Computed values

When K2PdS (space group Cmcm) is calculated with DFT (r2SCAN), the net moment per formula unit is 0.00 μB. We ran DFT (r2SCAN) on K2Sn2O3 (space group I213) and found that its net moment is 0.00 μB/formula unit. We ran hybrid DFT (HSE06) on Ti2SiO6 (space group C222) and found that its total spin moment is 0.00 μB/formula unit. When MnFe2Ni3 (space group P2/m) is calculated with DFT (PBEsol) (remark: another spin order may be lower), the total spin moment is 8.94 μB/formula unit. We ran DFT (r2SCAN) on CaPd3P (space group Aea2) and found that its net magnetic moment per f.u. is 0.00 μ_B. When Fe4Ni15Sn (space group P4/mmm) is calculated with DFT (r2SCAN) (remark: the magnetic order is undecided), the net magnetic moment per f.u. is 22.17 μ_B. We ran DFT (r2SCAN) on In4SbS8 (space group F-43m) and found that its total magnetic moment is 0.00 μB per formula unit. We ran r2SCAN+SOC on CoCu (space group Pm-3m) (remark: another spin order may be lower) and found that its total magnetic moment is 1.74 μB per formula unit. We ran r2SCAN+rVV10 on Ba4Ti2O7(O2) (space group P4/nmm) and found that its magnetic moment is 0.00 μB/formula unit. When Ti2CoIr2CuGa2 (space group P-4m2) is calculated with DFT (r2SCAN) (remark: other calculations of this phase find no net moment), the magnetic moment is 1.38 μB/formula unit. We ran rev-vdW-DF2 on CsSrI3 (space group Cmcm) and found that its magnetic moment is 0.00 μB/formula unit. We ran DFT (r2SCAN) on Mo8B3 (space group P4) and found that its total spin moment per formula unit is 0.00 μB.